Formula  Space group  Theory  Result
Ga2Hf2W  P4/mbm, tetragonal  SevenNet-l3i5 (machine-learned potential)  conventional cell volume 179.3 Å³; number of atoms in the cell 10
Fe3OsSb8  P2/m  r2SCAN meta-GGA  unit-cell volume (12 atoms) 252.2 Å³
Be5Hf4Re3  P6_3/mmc, hexagonal  r2SCAN meta-GGA  conventional cell volume (Z = 2) 354.5 Å³
Ba7LaMnNb15O48  P1, triclinic  r2SCAN meta-GGA  cell volume 997.9 Å³; number of formula units Z 1; volume per atom 13.86 Å³
BaCa4Te5  I4/mmm, tetragonal  r2SCAN+rVV10  unit cell volume 690.8 Å³; number of formula units Z 2
MoS2Se2W  P3m1, trigonal  PBE+D3(BJ)  unit cell volume 111.3 Å³; number of atoms in the cell 6
CuInTe2 (copper indium ditelluride)  R-3m, rhombohedral  PET-MAD-S 1.6 (machine-learned potential)  unit-cell volume (hexagonal axes, Z = 3) 297.4 Å³
MnBr2 (manganous bromide)  P-3, trigonal  r2SCANh  unit cell volume 565.1 Å³; number of formula units Z 7
B2 HfRu  Pm-3m, cubic  MS0  volume of the unit cell (Z = 1) 33.17 Å³
zinc-blende boron monophosphide  F-43m, cubic  HSE06 hybrid DFT  cell volume V (8 atoms) 92.56 Å³
CdN2Si  Pna2_1, orthorhombic  HSE06+D3  unit cell volume 184.3 Å³; number of formula units Z 4
BaIn2P2Sr  P-3m1, trigonal  MS-PBEl  unit cell volume (6 atoms) 179.9 Å³